HSE12s predicts that ScInAl₂N₄ in #8 has a hole mass (harmonic mean over directions) of 0.616 m_e, a shear modulus (Hill average) of 153.0 GPa, a Young's modulus (Hill average) of 376.5 GPa, a Poisson's ratio (Hill average) of 0.231, a longitudinal speed of sound in a polycrystal of 8.854 km/s and a transverse speed of sound in a polycrystal of 5.239 km/s.